With DFT (r2SCAN), we obtain for AmTiO₃Cl (space group No. 12) a titanium electric field gradient (V_zz) of 4.21 ×10²¹ V/m², a (V_xx − V_yy)/V_zz at the Ti site of 0.31, an absolute value of eQV_zz/h at the titanium nucleus of 25.2 MHz, a position of the highest-frequency peak in the titanium NQR spectrum of 5.34 MHz, a chlorine electric field gradient (V_zz) of 2.72 ×10²¹ V/m² and a (V_xx − V_yy)/V_zz at the Cl site of 0.46.

With DFT (r2SCAN), we obtain for LaRhIr₂Al₄ (space group No. 166) a lanthanum electric field gradient (V_zz) of -2.36 ×10²¹ V/m², a (V_xx − V_yy)/V_zz at the La site of 0.00, an absolute value of eQV_zz/h at the lanthanum nucleus of 11.8 MHz, a position of the highest-frequency peak in the lanthanum NQR spectrum of 2.52 MHz, a rhodium electric field gradient (V_zz) of -0.62 ×10²¹ V/m² and a (V_xx − V_yy)/V_zz at the Rh site of 0.00.

Calculations on Ni₂CoS₃ (space group No. 156) with DFT (r2SCAN) yield a cobalt electric field gradient (V_zz) of 1.75 ×10²¹ V/m², a (V_xx − V_yy)/V_zz at the Co site of 0.00, an absolute value of eQV_zz/h at the cobalt nucleus of 17.8 MHz and a position of the highest-frequency peak in the cobalt NQR spectrum of 3.81 MHz.

Calculations on rhombohedral BaCN₂ with DFT (r2SCAN) yield a nitrogen electric field gradient (V_zz) of -1.08 ×10²¹ V/m², a (V_xx − V_yy)/V_zz at the N site of 0.77, an absolute value of eQV_zz/h at the nitrogen nucleus of 0.532 MHz and a position of the highest-frequency peak in the nitrogen NQR spectrum of 0.502 MHz.

With r2SCAN+rVV10, we obtain for C₄H₁₆Cl₄CuN₆ (space group No. 15) a copper electric field gradient (V_zz) of -11.3 ×10²¹ V/m², a (V_xx − V_yy)/V_zz at the Cu site of 0.08, an absolute value of eQV_zz/h at the copper nucleus of 60.3 MHz and a position of the highest-frequency peak in the copper NQR spectrum of 30.2 MHz.

Calculations on SrNi₂Pt (space group No. 166) with DFT (r2SCAN) yield a strontium electric field gradient (V_zz) of -8.38 ×10²¹ V/m², a (V_xx − V_yy)/V_zz at the Sr site of 0.00, an absolute value of eQV_zz/h at the strontium nucleus of 61.8 MHz, a position of the highest-frequency peak in the strontium NQR spectrum of 10.3 MHz, a nickel electric field gradient (V_zz) of -3.58 ×10²¹ V/m² and a (V_xx − V_yy)/V_zz at the Ni site of 0.00.

Calculations on Y₂VRu₃ (space group No. 65) with DFT (r2SCAN) yield a vanadium electric field gradient (V_zz) of -0.82 ×10²¹ V/m², a (V_xx − V_yy)/V_zz at the V site of 0.59, an absolute value of eQV_zz/h at the vanadium nucleus of 1.03 MHz and a position of the highest-frequency peak in the vanadium NQR spectrum of 0.212 MHz.

With DFT (r2SCAN), we obtain for Ca5Ag5Zn2 (space group C2/m) a zinc electric field gradient (V_zz) of 6.02 ×10²¹ V/m², a (V_xx − V_yy)/V_zz at the Zn site of 0.11, an absolute value of eQV_zz/h at the zinc nucleus of 17.8 MHz and a position of the highest-frequency peak in the zinc NQR spectrum of 5.32 MHz.

Calculations on KSbS2 (space group C2/c) with r2SCAN+rVV10 yield a potassium electric field gradient (V_zz) of 1.35 ×10²¹ V/m², a (V_xx − V_yy)/V_zz at the K site of 0.59, an absolute value of eQV_zz/h at the potassium nucleus of 1.96 MHz, a position of the highest-frequency peak in the potassium NQR spectrum of 1.04 MHz, an antimony electric field gradient (V_zz) of -25.6 ×10²¹ V/m² and a (V_xx − V_yy)/V_zz at the Sb site of 0.73.

With DFT (r2SCAN), we obtain for MgGeP (space group No. 164) a magnesium electric field gradient (V_zz) of 2.91 ×10²¹ V/m², a (V_xx − V_yy)/V_zz at the Mg site of 0.00, an absolute value of eQV_zz/h at the magnesium nucleus of 14.0 MHz, a position of the highest-frequency peak in the magnesium NQR spectrum of 4.20 MHz, a germanium electric field gradient (V_zz) of -0.85 ×10²¹ V/m² and a (V_xx − V_yy)/V_zz at the Ge site of 0.01.

Calculations on LaAuGa₃ (space group No. 107) with DFT (r2SCAN) yield a lanthanum electric field gradient (V_zz) of 6.28 ×10²¹ V/m², a (V_xx − V_yy)/V_zz at the La site of 0.00, an absolute value of eQV_zz/h at the lanthanum nucleus of 31.3 MHz and a position of the highest-frequency peak in the lanthanum NQR spectrum of 6.70 MHz.

With r2SCAN+rVV10, we obtain for Sc₄SbTe₃ (space group No. 65) an antimony electric field gradient (V_zz) of 0.47 ×10²¹ V/m², a (V_xx − V_yy)/V_zz at the Sb site of 0.12, an absolute value of eQV_zz/h at the antimony nucleus of 6.23 MHz and a position of the highest-frequency peak in the antimony NQR spectrum of 1.86 MHz.